Computed values

CaMgZnF6 in P-31c
functional: DFT-r2SCAN
electron effective mass: 0.57 m_e

RbAuCl2 in R-3m, no. 166
functional: r2SCAN+rVV10
electron effective mass: 0.75 m_e

Al2S2Se in Immm, no. 71
functional: mTASK
electron effective mass: 0.48 m_e

LaAgCdP2 in P3m1, no. 156
functional: DFT (LDA)
electron effective mass: 0.32 m_e

Tl2SmHoS4 in P2/m
functional: r2SCAN+rVV10
electron effective mass: 1.00 m_e

InGa3Al3N7 in R3m, no. 160
functional: r2SCAN-L
electron effective mass: 0.26 m_e

Ta3NbO10 in Cm, no. 8, P = 4 GPa
functional: DFT-PBEsol
remark: doubtful
electron effective mass: 0.43 m_e

C18H16Cl4N2O2 in P-1, no. 2
functional: r2SCAN+rVV10
electron effective mass: 1.20 m_e

LiRaLaTeO6 in F-43m
functional: DFT-r2SCAN
electron effective mass: 39.00 m_e

Rb2PdI2Br2 in Pmm2, no. 25
functional: r2SCAN+rVV10
electron effective mass: 0.74 m_e

Ba2Fe2AlF11 in P32
functional: r2SCAN+U
electron effective mass: 30.00 m_e

NiSbO2 in C222_1, no. 20
functional: r2SCAN+U
electron effective mass: 0.25 m_e